First-principles data

U3Ir4Ge4 [Immm] | r2SCAN meta-GGA (remark: the magnetic order is undecided) | largest atomic moment 2.34 μB | magnetisation 0.00 T | size of the spin polarisation at Fermi level 0.0 % | lead of parallel spins over the best other order -8 meV per magnetic atom
CsLuO2 [R32] | HSE06 hybrid DFT | calculated least direct gap 4.57 eV
HfTaNb2C4 [I-4m2] | r2SCAN meta-GGA | density of states within about 0.2 eV of the Fermi level 0.289 states/eV per atom | shear modulus (Hill average) 222.4 GPa | Young's modulus (Hill average) 535.8 GPa | elastic constant C11 668.9 GPa | elastic constant C12 117.3 GPa | elastic constant C13 118.0 GPa
ScCuBe2 [Cmcm] | r2SCAN meta-GGA | volume 12.8 Å³ per atom